Simulation summary

compound  symmetry  method  remark  result
Mg5Ag6Ga  Immm  HISS  -  unit cell volume (Z = 2) 433.6 Å³; volume per atom 18.07 Å³
SrGa2  P6/mmm, hexagonal  DFT-LDA  -  cell volume V 72.82 Å³; number of atoms in the cell 3
Ag4Al3  Immm, orthorhombic  HISS  -  conventional cell volume 231.7 Å³; number of atoms in the cell 14
TaMo  Pm-3m, cubic  DFT-LDA  -  volume of the conventional unit cell (Z = 1) 31.88 Å³
NiPS3  C2/m, monoclinic  revPBE+D3  D3 may have made this false  unit-cell volume (20 atoms) 338.8 Å³; volume per atom 16.94 Å³
Al5P3As2  Imm2, orthorhombic  optB88-vdW  -  unit cell volume 436.0 Å³; number of formula units Z 2
CdIn2Se4  I422, tetragonal  DFT (PBEsol)  -  cell volume V (14 atoms) 361.6 Å³; volume per atom 25.83 Å³
EuRu(PO4)2  C2/m, monoclinic  r2SCAN meta-GGA  -  unit cell volume 298.6 Å³; number of formula units Z 2